According to r2SCAN, Fe3Rh4Zn [R-3m] has an energy above hull of 0.0 meV/atom, a cohesive energy of 4.99 eV/atom, a states at Fermi level of 0.31 per eV per atom, an unenhanced Sommerfeld coefficient of 5.84 mJ/(mol K²) and a density of 9.99 g/cm³.
At the r²SCAN+rVV10 level, the strontium manganese arsenide Sr₃MnAs₃ [Pnma] shows a vibrational entropy (50 K) of 36.4 J/(mol K), a vibrational entropy (100 K) of 107.8 J/(mol K), a vibrational entropy (200 K) of 211.4 J/(mol K), a vibrational entropy (298 K) of 277.9 J/(mol K), a vibrational entropy (600 K) of 397.6 J/(mol K) and a vibrational entropy (1000 K) of 486.5 J/(mol K).
According to r2SCAN, VPdAu [C2/c] has an energy above hull of 57 meV/atom, a cohesive energy of 4.26 eV/atom, a states at Fermi level of 0.53 per eV per atom, an unenhanced Sommerfeld coefficient of 3.75 mJ/(mol K²), a density of 12.61 g/cm³ and a formation energy with spin-orbit coupling of -0.217 eV/atom.
According to r2SCAN, the Y-Cu-Al compound Y₂Cu₂Al [Immm] has an energy above hull of 11 meV/atom, a cohesive energy of 4.30 eV/atom, a states at Fermi level of 0.69 per eV per atom, an unenhanced Sommerfeld coefficient of 8.15 mJ/(mol K²) and a density of 5.52 g/cm³.
At the r²SCAN, quasi-harmonic to first order, at constant pressure, with the electrons' part, if any level, Sr₅La₅CuNi₄O₂₀ [P1] shows a heat capacity at constant pressure at 300 K by r2SCAN of 756 J/(mol K).
According to r2SCAN, the Ba-Au-Ga compound Ba₈Au₂Ga [Cm] has an energy above hull of 79 meV/atom, a cohesive energy of 2.69 eV/atom, a states at Fermi level of 0.90 per eV per atom, an unenhanced Sommerfeld coefficient of 23.4 mJ/(mol K²), a density of 4.87 g/cm³ and a formation energy with spin-orbit coupling of -0.328 eV/atom.
At the PBEsol+DMFT level, the Mo-Ni compound MoNi₃ [Pmmn] shows an electronic heat capacity coefficient γ of 10.232 mJ/(mol K²).
According to r2SCAN, the nickel indium phosphide Ni₅InP [P4/mmm] has an energy above hull of 0.0 meV/atom, a cohesive energy of 4.48 eV/atom, a states at Fermi level of 0.20 per eV per atom, an unenhanced Sommerfeld coefficient of 3.29 mJ/(mol K²) and a density of 8.59 g/cm³.
At the PBEsol+DMFT level, the hafnium titanium nitride HfTiN [P4/nmm] shows an electronic heat capacity coefficient γ of 3.900 mJ/(mol K²).
According to r²SCAN+rVV10, non-crystalline Ge₃₁Sb₃₃S₃₆ (remark: a learned potential made the glass) has a vibrational entropy at 300 K of 4.50 k_B per atom and a zero-point energy of 30.8 meV/atom.
According to PBEsol+DMFT, the Ru-Zn compound RuZn₃ [I4/mmm] has an electronic heat capacity coefficient γ of 5.012 mJ/(mol K²).
According to r²SCAN, harmonic, the lanthanum titanium niobium oxide LaTiNbO₆ [P3] has a ratio of the lowest phonon gap's upper edge to its lower (1 if there is no gap) by r2SCAN of 1.04, a zero-point energy by r2SCAN of 65.9 meV per atom, a vibrational entropy at 298 K by r2SCAN of 185.4 J/(mol K) and a harmonic heat capacity per volume at 298 K by r2SCAN of 2.337 MJ/(m³·K).
According to r2SCAN, calcium scandium oxide (CaSc₂O₄) [Fd-3m] has an isochoric heat capacity (50 K) of 10.5 J/(mol K), an isochoric heat capacity (100 K) of 44.8 J/(mol K), an isochoric heat capacity (200 K) of 105.7 J/(mol K), an isochoric heat capacity (298 K) of 135.8 J/(mol K), an isochoric heat capacity (600 K) of 163.1 J/(mol K) and an isochoric heat capacity (1000 K) of 170.1 J/(mol K).
According to PBEsol+DMFT, the Li-Mo-Os-Al compound LiMoOsAl [F-43m] (biaxially strained by +1.2% in the (001) plane) has an electronic heat capacity coefficient γ of 0.904 mJ/(mol K²).
According to r2SCAN, the calcium silver germanide CaAg₂Ge [Cmc2₁] has an energy above hull of 86 meV/atom, a cohesive energy of 3.24 eV/atom, a states at Fermi level of 0.34 per eV per atom, an unenhanced Sommerfeld coefficient of 3.16 mJ/(mol K²) and a density of 6.61 g/cm³.
According to r2SCAN, the Zr-Ir-Zn compound ZrIr₂Zn [P4/mmm] has an energy above hull of 37 meV/atom, a cohesive energy of 6.05 eV/atom, a states at Fermi level of 0.40 per eV per atom, an unenhanced Sommerfeld coefficient of 3.76 mJ/(mol K²), a density of 14.31 g/cm³ and a formation energy with spin-orbit coupling of -0.681 eV/atom.